SrCoOsO$_{6}$ (No. 149), 189Os nuclear gamma resonance (NGR) spectrum / DFT-r2SCAN / isomer shift δ at the Os site referred to the iridium-189 source: -1.68 mm/s
NaNd(SO$_{4}$)$_{2}$·H$_{2}$O (No. 152) / DFT-r2SCAN (remark: has imaginary modes) / largest imaginary phonon frequency: -156 1/cm / largest phonon frequency in the Brillouin zone: 3794 1/cm / highest LO phonon frequency at Γ: 3794 1/cm
rutile-type cobalt(II) fluoride / TPSS / calculated VBM–CBM gap: 1.20 eV
Sr$_{3}$Ti$_{2}$ZrO$_{9}$ (No. 164) / CAM-B3LYP / calculated VBM–CBM gap: 6.87 eV
SrCa$_{2}$Sn$_{3}$Te$_{6}$ (No. 12) / r2SCAN+rVV10 / band-gap shift per unit pressure: -20.9 meV/GPa / calculated volumetric deformation potential of the energy gap: 0.88 eV / calculated volume deformation potential of the minimum direct band gap: 0.88 eV / inverse volume compressibility: 42.0 GPa
VPd$_{5}$ (No. 65) / DFT-r2SCAN / nearest-neighbour bond length d(V–Pd): 2.70 Å / smallest palladium–palladium separation d$_{min}$: 2.71 Å
CaCdFeF6 (P42nm) / r2SCAN+U / hole effective mass along c: 36 m_0
Nb$_{3}$Ni$_{4}$ (No. 139), -1.5% biaxial strain in the (110) plane / CHGNet 0.3.0 (machine-learned potential) / ΔE vs. the undeformed cell: 4.943 meV per atom / avg. in-plane stress (+ = tension): -3.839 GPa
K$_{3}$Sm$_{2}$SbTe$_{6}$ (No. 12) / r2SCAN+rVV10 / nearest-neighbour bond length d(Sb–Te): 3.09 Å / nearest-neighbour bond length d(Sm–Te): 3.14 Å / nearest-neighbour bond length d(K–Te): 3.48 Å
P6$_{3}$/mmc Al$_{5}$C$_{3}$N(0001) on top of Fm$\bar{3}$m CaS(100) / r2SCAN+rVV10 / separation work: 0.618 J/m^2 / shortest interatomic distance across the interface: 2.49 Å / interface dipole Δ: 0.676 eV
C$_{6}$H$_{5}$ClIN (No. 19) / r2SCAN+rVV10 / nearest-neighbour bond length d(H–N): 1.01 Å / nearest-neighbour bond length d(C–H): 1.08 Å / smallest carbon–carbon separation d$_{min}$: 1.38 Å / nearest-neighbour bond length d(C–N): 1.39 Å / nearest-neighbour bond length d(C–Cl): 1.74 Å / nearest-neighbour bond length d(C–I): 2.10 Å
actinium oxide (No. 164), holes / HSE06 + SOC / Seebeck coefficient at 300 K and a carrier concentration of 1e+18 cm⁻³: 740 μV K⁻¹ / Seebeck coefficient at 300 K and a carrier concentration of 1e+19 cm⁻³: 542 μV K⁻¹ / Seebeck coefficient at 300 K and a carrier concentration of 1e+20 cm⁻³: 345 μV K⁻¹ / Seebeck coefficient at 300 K and a carrier concentration of 1e+21 cm⁻³: 157 μV K⁻¹